Simulation summary

self-consistent phonons (a learned potential corrected by r²SCAN+rVV10, on DFT's structure as the potential relaxed it when warm) gives AgTe₃I [Pmna] a minimum T with no imaginary phonon modes (SCPH + r²SCAN-corrected MLIP) of 0.0 K, a static-limit frequency of the lowest-lying mode that doubles the unit cell, from SCPH at 300 K with a machine-learned potential corrected to the r2SCAN level of 12 1/cm, a static frequency of the lowest Γ-point optical phonon at 300 K from SCPH with an r2SCAN-corrected potential of 19 1/cm, a static ω_min in the supercell (SCPH, r2SCAN-corrected ML potential, T = 300 K) of 12 1/cm, a S_vib (300 K, SCPH, r2SCAN-corrected MLIP) of 257.5 J/(mol K) and a vibrational free energy F_vib at T = 300 K (SCPH, r²SCAN-corrected ML potential) of -81.1 meV/atom.
self-consistent phonons (a learned potential corrected by r²SCAN+rVV10, on DFT's structure as the potential relaxed it when warm) predicts that rock-salt caesium fluoride (CsF) [Fm3̄m] has a minimum T with no imaginary phonon modes (SCPH + r²SCAN-corrected MLIP) of 0.0 K, a static-limit frequency of the lowest-lying mode that doubles the unit cell, from SCPH at 300 K with a machine-learned potential corrected to the r2SCAN level of 39 1/cm, a static frequency of the lowest Γ-point optical phonon at 300 K from SCPH with an r2SCAN-corrected potential of 124 1/cm, a lowest optical phonon frequency at q = 0 in the static limit, if the mode is polar, at 300 K from SCPH with a machine-learned potential corrected to r2SCAN of 124 1/cm, a static ω_min in the supercell (SCPH, r2SCAN-corrected ML potential, T = 300 K) of 24 1/cm and a S_vib (300 K, SCPH, r2SCAN-corrected MLIP) of 89.2 J/(mol K). In experiments on it, the standard entropy is 21.1 cal/(mol K) (298 K).
self-consistent phonons (a learned potential corrected by r²SCAN, on DFT's structure as the potential relaxed it when warm) predicts that Rb₂ZnSn [Cmcm] has a minimum T with no imaginary phonon modes (SCPH + r²SCAN-corrected MLIP) of 0.0 K, a static-limit frequency of the lowest-lying mode that doubles the unit cell, from SCPH at 300 K with a machine-learned potential corrected to the r2SCAN level of 22 1/cm, a static frequency of the lowest Γ-point optical phonon at 300 K from SCPH with an r2SCAN-corrected potential of 35 1/cm, a static ω_min in the supercell (SCPH, r2SCAN-corrected ML potential, T = 300 K) of 14 1/cm, a S_vib (300 K, SCPH, r2SCAN-corrected MLIP) of 213.6 J/(mol K) and a vibrational free energy F_vib at T = 300 K (SCPH, r²SCAN-corrected ML potential) of -87.4 meV/atom.